Computed values

Formula; Space group; Functional; Result
Be2B2O5; Imm2; HSEsol; "volume of the conventional unit cell 124.4 Å³; number of formula units Z 2"
HfZrTi₂S₈; P3m1, no. 156; r2SCAN+D3(BJ); "unit cell volume (12 atoms) 250.0 Å³; volume per atom 20.84 Å³"
Hf₄Ge₄Se₃S; I4mm, no. 107; HISS; "volume of the unit cell 437.4 Å³; number of formula units Z 2"
LaAlSi; P6₃/mmc, no. 194; r2SCAN; "cell volume V 138.6 Å³; number of atoms in the cell 6; volume per atom 23.10 Å³"
KNiO₂; Pbca, no. 61; r2SCAN+U; "unit cell volume (64 atoms) 949.8 Å³; volume per atom 14.84 Å³"
VSe; P63mc; PET-OMat-S (machine-learned potential); "unit-cell volume 95.54 Å³; number of atoms in the cell 4"
CsRb3Tl2Ag2Te4; Pm; PBEsol; unit cell volume (12 atoms) 448.3 Å³
PtCu; C2; PBEsol; conventional cell volume (Z = 6) 160.6 Å³